With DFT (r2SCAN), we obtain for FeAuAl2 intermetallic (P4/mmm, #123) a width of the photon-energy range with hyperbolic dispersion of 0.00 eV and a mean imaginary part of the interband dielectric function from 800 to 2500 nm of 29.